Calculated properties

crystal & symmetry & system & functional & result \\
\hline
PdCu₂K₃F₉ & P4/mmm, tetragonal & - & r2SCAN+U & ΔH_f -2.3 eV atom⁻¹ \\
monoclinic hafnium oxide & P2₁/c, monoclinic & (Sn_Hf + In_Hf) complex & r²SCAN & E_rel (lowest found at r = 4.54 Å, q = -1, zero at the nearest pair) 0.06 eV \\
Tl3GeTe3 & P-1 & - & r2SCAN+rVV10 shifted to the HSE06 gap & refractive index n at 32° from [100] (λ = 589 nm) 3.95; refractive index at 589 nm at 50° to the c axis 4.39; n(589 nm) at 37° from the b axis 4.66 \\
wurtz-stannite SnCdLi₂S₄ & - & point defect V_S, Wyckoff position 2a (0, 0.68, 0.63) & HSE & (+2/0) defect level above the top of the valence band 1.22 eV; (+2/0) defect level below the bottom of the conduction band 1.85 eV \\
Cr₂Cu₅O₁₀ & P1̄, triclinic & - & r2SCAN+U & convex hull distance ΔE_hull 71 meV/atom; ρ_calc 4.80 g/cc \\
Sr2Ti7O16 & R-3 & at 300 K & r²SCAN & upper cut-off frequency enclosing 50% of the integrated spectral thermal conductivity κ(ω) for 100 nm grains 92 cm⁻¹; upper cut-off frequency enclosing 90% of the integrated spectral thermal conductivity κ(ω) for 100 nm grains 353 cm⁻¹ \\
GdLaO₂Cl₂ & P4mm, tetragonal & - & r²SCAN & magnetization M 0.0 Bohr magnetons per atom \\
Pt₂Rh₆Ru₃ & P1̄, triclinic & - & r²SCAN & electronic density of states N(E_F) with SO coupling 1.05 per eV per atom; cohesive energy including spin-orbit coupling 5.47 eV atom⁻¹ \\